{"compound": "monoclinic copper germanium sulphide", "space_group": "Cc", "method": "HSE06 hybrid DFT", "unit cell volume (24 atoms) [Å³]": 445.4}
{"compound": "calcium nickel antimonide (CaNi2Sb2)", "space_group": "I4/mmm", "method": "GGA-PBEsol", "unit cell volume [Å³]": 197.9, "number of formula units Z": 2}
{"compound": "LaRuPbSi", "space_group": "P21/m", "method": "r2SCAN meta-GGA", "unit cell volume [Å³]": 179.6, "number of formula units Z": 2}
{"compound": "CsRbAs2F8", "space_group": "C2", "method": "SevenNet-l3i5+D3(BJ) (machine-learned potential)", "unit cell volume [Å³]": 485.0, "number of atoms in the cell": 24}
{"compound": "BiCdO2Cl", "space_group": "P4mm", "method": "HSE06+D3", "unit cell volume [Å³]": 98.05, "number of formula units Z": 1}
{"compound": "sodium scandium vanadium chloride (NaScVCl6)", "space_group": "P-31c", "method": "r²SCAN+U", "unit cell volume [Å³]": 435.6, "number of formula units Z": 2}
{"compound": "niobium tin carbide MAX phase", "method": "AM05", "unit cell volume [Å³]": 123.9, "number of formula units Z": 2, "volume per atom [Å³]": 15.49}
{"compound": "CaMg4Zn2", "space_group": "Cmmm", "method": "r²SCAN+rVV10", "unit cell volume [Å³]": 310.4, "number of atoms in the cell": 14}
{"compound": "intermetallic BaCuAu", "space_group": "P-6m2", "method": "GGA-PBE", "unit cell volume [Å³]": 81.36, "number of formula units Z": 1}
{"compound": "CsTi4Ge2Si2Te4", "space_group": "Cmmm", "method": "r2SCAN meta-GGA", "unit cell volume (Z = 4) [Å³]": 1319}
{"compound": "GaCoF6", "space_group": "R-3", "method": "GGA-PBEsol", "unit cell volume (hexagonal axes) [Å³]": 285.5, "number of formula units Z": 3, "volume per atom [Å³]": 11.89}
{"compound": "Ga4(NH3)(NH2)Cl9", "space_group": "P1", "method": "r²SCAN+D4", "unit cell volume (20 atoms) [Å³]": 396.6}
{"compound": "2H-CuGaO2", "space_group": "P63/mmc", "method": "r²SCAN+D3(BJ)", "unit cell volume [Å³]": 86.17, "number of atoms in the cell": 8, "volume per atom [Å³]": 10.77}
{"compound": "LiBa7Ca8(O2)16", "space_group": "P1", "method": "PBE0", "unit cell volume [Å³]": 711.4, "number of atoms in the cell": 48}
{"compound": "sodium iridium selenide (NaIrSe2)", "space_group": "R-3m", "method": "r²SCAN+SOC", "unit cell volume (hexagonal axes, Z = 3) [Å³]": 246.6}
{"compound": "orthorhombic lanthanum titanium trioxide", "space_group": "Pnma", "method": "PET-MAD-S 1.6 (machine-learned potential)", "unit cell volume (Z = 4) [Å³]": 245.5}
{"compound": "intermetallic Sc4ZnGa3", "space_group": "Amm2", "method": "r2SCAN meta-GGA", "unit cell volume [Å³]": 310.1, "number of atoms in the cell": 16, "volume per atom [Å³]": 19.38}
{"compound": "tungsten carbide (W9C)", "space_group": "I4/mmm", "method": "r2SCAN meta-GGA", "unit cell volume [Å³]": 299.4, "number of formula units Z": 2}
{"compound": "gadolinium cobalt lead silicide (GdCoPbSi2)", "space_group": "Fmm2", "method": "GGA-PBEsol", "unit cell volume [Å³]": 367.9, "number of formula units Z": 4, "volume per atom [Å³]": 18.40}
{"compound": "trititanium tetranitride", "space_group": "R-3m", "method": "r2SCAN meta-GGA", "unit cell volume (hexagonal axes, 21 atoms) [Å³]": 208.0, "volume per atom [Å³]": 9.906}
{"compound": "intermetallic Ba3SrZn4", "space_group": "P4/mmm", "method": "r2SCAN meta-GGA", "unit cell volume [Å³]": 261.2, "number of formula units Z": 1}
{"compound": "zinc copper oxide (Zn3CuO4)", "space_group": "Pm-3m", "method": "vdW-DF3-opt1", "unit cell volume [Å³]": 76.98, "number of atoms in the cell": 8, "volume per atom [Å³]": 9.622}
{"compound": "sodium lithium aluminum fluoride (Na2LiAlF6)", "space_group": "P2_1/c", "method": "r²SCAN+rVV10", "unit cell volume [Å³]": 203.6, "number of formula units Z": 2}
{"compound": "LaPS4", "space_group": "I41/acd", "method": "r²SCAN+rVV10", "unit cell volume [Å³]": 2363, "number of atoms in the cell": 96}
{"compound": "magnesium indium chloride (MgIn2Cl4)", "space_group": "C2/m", "method": "GGA-PBEsol", "unit cell volume [Å³]": 363.2, "number of formula units Z": 2}
{"compound": "intermetallic Ti2CrSn4", "space_group": "C2/c", "method": "r2SCAN meta-GGA", "unit cell volume (28 atoms) [Å³]": 571.5}
{"compound": "SrCa4Si2", "space_group": "Pnma", "method": "r2SCAN meta-GGA", "unit cell volume (Z = 4) [Å³]": 879.5}
{"compound": "magnesium gallium oxide", "space_group": "P-3m1", "method": "r²SCAN+rVV10", "unit cell volume (Z = 1) [Å³]": 76.51}
{"compound": "Bi2BrCl", "space_group": "Cm", "method": "optB86b-vdW", "unit cell volume [Å³]": 532.3, "number of atoms in the cell": 16}
{"compound": "SiO2", "space_group": "P6222", "method": "Tersoff (force field)", "unit cell volume (9 atoms) [Å³]": 128.5}
{"compound": "CuLi8", "space_group": "I4/mmm", "method": "r2SCAN meta-GGA", "remark": "doubtful", "unit cell volume [Å³]": 317.8, "number of atoms in the cell": 18}
{"compound": "Mg5Se4S", "space_group": "Cmc2_1", "method": "HSE06 hybrid DFT", "unit cell volume (40 atoms) [Å³]": 1023}